CuMgP4O12 (C2/c) by r2SCAN -> cell volume V 838.1 Å³, number of formula units Z 4
Zr₂O₃S (No. 4) by r2SCAN -> cell volume V (12 atoms) 172.6 Å³
BaScSb (P4/nmm) by PET-OMat-S (machine-learned potential) -> cell volume V 202.5 Å³, number of atoms in the cell 6
HfZr₃Ti₂N₆ (No. 164) by PET-OMat-S (machine-learned potential) -> cell volume V (12 atoms) 134.8 Å³
UN (Fm-3m) by PBE -> cell volume V 115.4 Å³, number of atoms in the cell 8
In₂Al₅P₃Bi₄ (No. 160) by PET-OMat-S (machine-learned potential) -> cell volume V (hexagonal axes, 42 atoms) 1229 Å³
ErSi (Cmcm) by OFR2 -> cell volume V 164.2 Å³, number of formula units Z 4, volume per atom 20.53 Å³
C15 LuRh₂ by PET-OMATPES (a learned potential that was trained on r2SCAN), at its own relaxed structure and not DFT's -> cell volume V (24 atoms) 407.5 Å³
ScNb3Zr2 (P-62m) by PBEsol -> cell volume V (6 atoms) 119.2 Å³
CuCo₂O₄ (No. 2) by r2SCAN+U -> cell volume V (7 atoms) 67.90 Å³
inverse perovskite Ba₃SiO by r2SCAN+rVV10 -> cell volume V 607.6 Å³, number of formula units Z 4, volume per atom 30.38 Å³
ScAlO₃ perovskite by PBE -> cell volume V (20 atoms) 190.8 Å³
RhAl₃ (No. 221) by PBEsol -> cell volume V (Z = 1) 56.75 Å³
NiAu₃ (No. 123) by r2SCAN+rVV10 -> cell volume V 61.88 Å³, number of atoms in the cell 4, volume per atom 15.47 Å³
CsErZnTe₃ (No. 63) by revPBE -> cell volume V (24 atoms) 942.2 Å³
NaBiTc₂O₆ (No. 146) by HSE06 -> cell volume V (hexagonal axes, Z = 3) 358.2 Å³
BaSrZr₂O₆ (No. 123) by rigid-ion Morse (force field) -> cell volume V (10 atoms) 145.8 Å³
1T-PtTe₂ by PBE+D3(BJ)-ATM -> cell volume V 73.19 Å³, number of atoms in the cell 3, volume per atom 24.40 Å³
MoSiC₂ (No. 156) by PET-MAD-S 1.6 (machine-learned potential) -> cell volume V 91.79 Å³, number of formula units Z 2
ScC (No. 62) by r2SCAN -> cell volume V 198.9 Å³, number of formula units Z 8, volume per atom 12.43 Å³
TiNb₄ (No. 87) by r2SCAN -> cell volume V 178.0 Å³, number of atoms in the cell 10
GeS (F-43m) by LDA -> cell volume V (Z = 4) 207.5 Å³
LaPt₂Al₃ (No. 12) by r2SCAN -> cell volume V 681.5 Å³, number of atoms in the cell 36
Sr₂MgNbO₆ (No. 12) by PBEsol -> cell volume V (20 atoms) 253.1 Å³
HgSn₄SeTe₄ (No. 107) by r2SCAN+rVV10 -> cell volume V 601.5 Å³, number of formula units Z 2
double perovskite Ca₂AlTaO₆ by SevenNet-l3i5 (machine-learned potential) -> cell volume V 227.9 Å³, number of atoms in the cell 20
Be2Si2P3Sb (C2) by MACE-MPA-0 (machine-learned potential) -> cell volume V 296.6 Å³, number of formula units Z 2
BaZrWO6 (P312) by r2SCAN+rVV10 -> cell volume V (9 atoms) 141.1 Å³, volume per atom 15.68 Å³
Si₄C₃Ge (No. 121) by PET-MAD-S 1.6 (machine-learned potential) -> cell volume V (Z = 2) 199.5 Å³
TiCrC₂ (No. 166) by PBE (remark: doubtful) -> cell volume V (hexagonal axes) 110.4 Å³, number of atoms in the cell 12
Cd₅STe₂Se₂ (No. 12) by PBEsol -> cell volume V 471.6 Å³, number of formula units Z 2, volume per atom 23.58 Å³
RuPdAl₂ (No. 123) by LDA -> cell volume V 53.16 Å³, number of formula units Z 1, volume per atom 13.29 Å³